Simulation summary

[M06-SX] Rb2MnI4 in I4/mmm, No. 139: total spin moment = 0.00 μB/formula unit